DFT results

CeMnNi4 in F-43m | r²SCAN + SOC | orbital moments (spins along a, Ce): -0.148 μB | orbital moments (spins along a, Ni): 0.027 μB
InZnAg<sub>5</sub> in P4/mmm, neutral silver monovacancy (V<sub>Ag</sub>) (11-fold site), pure-element reservoirs, 28-atom supercell | HSE06 (remark: doubtful: it includes the strain energy of another functional's geometry) | defect formation energy: 0.50 eV
hafnium zirconate in Pc, hydrogen at an interstitial site adjacent to a hafnium monovacancy (H<sub>i</sub>–V<sub>Hf</sub>), alloy in an ordered configuration | r²SCAN (remark: the host may rearrange around v_Hf–H_i(0)) | transition level above valence band (0/-1): 0.87 eV
Ag<sub>2</sub>SrBaTe<sub>2</sub>F<sub>2</sub> in P4mm | PBEsol | static permittivity: 14.4
CoLaSi<sub>3</sub> in I4mm | r²SCAN | unscreened plasma energy of free electrons: 3.84 eV | least unscreened plasma energy over polarisations: 3.49 eV | lowest plasmon: 16.03 eV | sunlight absorbed by an opaque piece: 44 % | daylight through a 10 nm film: 20 % | width of hyperbolic range: 0.00 eV
AlHf<sub>2</sub>N in R-3m | r²SCAN | bulk modulus: 160 GPa
Sn<sub>2</sub>Co<sub>2</sub>LaB in P4/mmm, lattice fixed to that of LaCo<sub>2</sub>Ga<sub>2</sub>B | optB88-vdW | net moment: 0.14 μB/atom
SnCuMn<sub>2</sub>Ge in Pmma | r²SCAN | field gradient Vzz (Cu): -2.11 ×10²¹ V/m² | field gradient's asymmetry (Cu): 0.92 | quadrupole coupling size (Cu): 11.2 MHz | highest NQR line (Cu): 6.35 MHz | field gradient Vzz (Sn): -19.7 ×10²¹ V/m² | field gradient's asymmetry (Sn): 0.24
W<sub>2</sub>NbTaB<sub>4</sub> in Pmm2 | r²SCAN (remark: metallic, and in good metals electrons carry most of the heat) | bulk over shear modulus: 1.52 | longitudinal sound speed: 6.78 km/s | transverse sound speed: 4.02 km/s | mean sound speed: 4.45 km/s | Debye temperature: 599 K | minimum lattice thermal conductivity: 1.7 W/(m K)
IrNbP in Pnma | r²SCAN | field gradient Vzz (Nb): -7.65 ×10²¹ V/m² | field gradient's asymmetry (Nb): 0.31 | quadrupole coupling size (Nb): 59.2 MHz | highest NQR line (Nb): 9.78 MHz | field gradient Vzz (P): -2.45 ×10²¹ V/m² | field gradient's asymmetry (P): 0.32
HfZr3O8 in P1 | r²SCAN | elastic constant (C45): 0.6 GPa | elastic constant (C46): 0.6 GPa | elastic constant (C56): 1.2 GPa
wurtzite cadmium monosulfide in P6<sub>3</sub>mc | r²SCAN | energy of formation: -0.81 eV/atom; vs observed: formation enthalpy = -161.9 kJ/mol, or -0.839 eV/atom (hexagonal)
ErBi2O4Br in P4/mmm, at 300 K | r²SCAN | lattice thermal conductivity: 6.6 W/(m K) | isotopically pure lattice thermal conductivity: 6.6 W/(m K) | lattice thermal conductivity in 100 nm grains: 4.7 W/(m K) | lattice thermal diffusivity: 3.2 mm²/s | isochoric heat capacity: 2.06 MJ/(m³ K) | heat capacity weighted anharmonic linewidth percent of frequency: 2.8
SnCdAg<sub>2</sub>Se<sub>4</sub> in I-42m | r²SCAN+rVV10 (remark: has imaginary modes; may be too low, without LO-TO splitting) | highest phonon frequency: 242 cm-1
MoICl3 in Cc | r²SCAN+U+rVV10 | electrons per atom (filled shells, Mo 4d): 4.6 | band centre from the Fermi level (filled shells, Mo 4d): -3.25 eV | electrons per atom (filled shells, I 5p): 4.9 | band centre from the Fermi level (filled shells, I 5p): -2.08 eV | electrons per atom (filled shells, Cl 3p): 5.4 | band centre from the Fermi level (filled shells, Cl 3p): -2.95 eV
AlBiAsO<sub>6</sub> in P-31c, electron transport | r²SCAN + SOC (remark: The undoped crystal's own electrons and holes change the coefficient by 10 μV/K or more up to 10²¹ per cm³ at 300 K, up to 10²¹ at 600 K and up to 10²¹ at 900 K, and the second set's often at heavier doping and lower temperature too. Those values, of which some even have their sign reversed, hang on the overlap, and on giving electrons and holes the same relaxation time. r2SCAN can close a real gap. HSE06 gives these bands no gap) | highest power factor over relaxation time (300 K): 8.1 ×10¹⁰ W/(m K² s) | highest power factor over relaxation time (600 K): 0.59 ×10¹⁰ W/(m K² s)